Computed values

Task: estimate the r2SCAN result for YGaSn (I41md).
Answer: worst-axis resistivity scaling figure of merit ρ_0 × λ 19.8 ×10⁻¹⁶ Ω m²